{"compound": "Zr₃NiO", "space_group": "No. 63", "method": "r2SCAN+rVV10", "calculated density [g cm⁻³]": 7.28, "formation energy with respect to competing phases [meV/atom]": -25, "cohesive energy E_c [eV atom⁻¹]": 6.57, "DOS at the Fermi level [per eV per atom]": 0.62}
{"compound": "Ca₄Tb₂Pb₂CO", "space_group": "No. 123", "method": "DFT-r2SCAN", "calculated density [g cm⁻³]": 6.52, "formation energy with respect to competing phases [meV/atom]": 9, "DOS at the Fermi level [per eV per atom]": 0.05}